Formula, Symmetry, Method, Result
MgCrO4, "I41/amd, no. 141", DFT-r2SCAN, conventional cell volume 270.0 Å³; number of formula units Z 4
wurtzite BeO, "P63mc, no. 186", SG4, unit cell volume 27.40 Å³; number of atoms in the cell 4
orthorhombic CuGeO3, Pmma, r2SCAN+U+rVV10, unit cell volume 116.4 Å³; number of atoms in the cell 10
TiIn3, "I4/mmm, no. 139", PET-OMAD-S (machine-learned potential), unit cell volume (Z = 2) 163.7 Å³
Ca2Mg3In2, "P-1, no. 2", DFT-HSE06, unit cell volume 192.7 Å³; number of formula units Z 1
Lu2MoO6, "C2/c, no. 15", DFT-HSE06, unit cell volume 884.9 Å³; number of formula units Z 8
LiLaO2, "P4/nmm, no. 129", DFT-r2SCAN, unit cell volume 105.0 Å³; number of atoms in the cell 8
Pt2Al3, "P-3m1, no. 164", HISS, cell volume V (Z = 1) 78.85 Å³
ordered W0.5Mo0.5N, "Pmm2, no. 25", DFT-PBEsol, unit cell volume (4 atoms) 40.07 Å³; volume per atom 10.02 Å³
TiPdSn, P63/mmc, DFT-r2SCAN, cell volume (Z = 2) 106.2 Å³; volume per atom 17.70 Å³
CsPF6, "F-43m, no. 216", DFT-r2SCAN, unit cell volume (Z = 4) 713.3 Å³
CaNiF4, "C2/c, no. 15", r2SCAN+U, cell volume 293.3 Å³; number of atoms in the cell 24
CuCl2, "Fm-3m, no. 225", GFN1-xTB (tight binding), unit-cell volume 227.3 Å³; number of atoms in the cell 12
Pt4GaSn, "P4/mmm, no. 123", HSE12s+SOC, unit cell volume (Z = 1) 106.1 Å³
CoRuSi2, "P4mm, no. 99", DFT-PBEsol, volume of the conventional unit cell (Z = 1) 48.08 Å³
EuGe2-type SrGe2, -, DFT-PBE, unit cell volume (3 atoms) 78.28 Å³
Pd2Au3Ag, "C2/m, no. 12", SevenNet-l3i5 (machine-learned potential), unit-cell volume (12 atoms) 206.3 Å³
SrMnAs2, Pnma, DFT-r2SCAN, unit cell volume 374.7 Å³; number of formula units Z 4; volume per atom 23.42 Å³
GaAl2As3, "P3m1, no. 156", r2SCAN+D3(BJ), unit cell volume (Z = 1) 135.1 Å³
CrB-type YGe, Cmcm, MACE-MPA-0 (machine-learned potential), unit cell volume 184.2 Å³; number of formula units Z 4; volume per atom 23.03 Å³
TaWO3, Cm, DFT-PBEsol, unit cell volume 221.4 Å³; number of formula units Z 4
CuHgF5, "C2/m, no. 12", DFT-PBEsol, volume of the unit cell 191.4 Å³; number of atoms in the cell 14
hexagonal Na3Sb, -, DFT-HSE06, unit-cell volume 234.2 Å³; number of formula units Z 2
RbGaO2, "I-42d, no. 122", DFT-r2SCAN, cell volume V 261.4 Å³; number of formula units Z 4
Sn6STe5, P-3m1, B3LYP, unit-cell volume (Z = 1) 397.2 Å³; volume per atom 33.10 Å³
ScAlIn, "F-43m, no. 216", r2SCAN+rVV10, volume of the unit cell 271.9 Å³; number of atoms in the cell 12
TiO2, "P6222, no. 180", SevenNet-0 (machine-learned potential), unit-cell volume 181.2 Å³; number of atoms in the cell 9; volume per atom 20.14 Å³
LiSnH, P21/m, DFT-r2SCAN, volume of the conventional unit cell (Z = 2) 102.9 Å³; volume per atom 17.15 Å³
Ta4FeP, P4/mcc, DFT-PBEsol, unit cell volume 184.0 Å³; number of atoms in the cell 12
MoCrB2, Amm2, DFT-r2SCAN, conventional cell volume 76.00 Å³; number of atoms in the cell 8; volume per atom 9.500 Å³
FeRhIr4, C2/m, DFT-r2SCAN, cell volume V (Z = 2) 165.8 Å³
zinc blende ZnSe, -, PET-MAD-S 1.6 (machine-learned potential), cell volume (Z = 4) 181.9 Å³